Calculated properties

Ti₄N₄F in I4/mmm, #139, double counting: following, bands: r2scan, kelvin: 600, wavelength: 633 by r²SCAN+DMFT at 600 K with no U on the anions → computed paramagnetic-state gap in the dynamical mean-field theory calculation of optical properties 0.0 eV, DMFT reflectance at 633 nm 64 %, optical absorption coefficient α at λ = 633 nm (DMFT) 44.7 per μm, DMFT optical conductivity integrated up to 0.5 eV, normalized to the band-structure value 91 %, DMFT solar absorptance of a flat metal surface 41 %, DMFT-calculated visible light transmission (VLT) through a 10 nm layer 76 %
Ni₅Fe₄ in P4/mmm, #123, double counting: fixed, bands: r2scan, kelvin: 600, wavelength: 5000 by r²SCAN+DMFT at 600 K with a fixed double counting → computed paramagnetic-state gap in the dynamical mean-field theory calculation of optical properties 0.0 eV, DMFT reflectance at 5000 nm 87 %, optical absorption coefficient α at λ = 5000 nm (DMFT) 35.0 per μm, DMFT optical conductivity integrated up to 0.5 eV, normalized to the band-structure value 56 %, flat-surface solar absorptivity calculated by DMFT 28.4 %, light transmittance τ_v (metal film, thickness 10 nm, DMFT) 22 %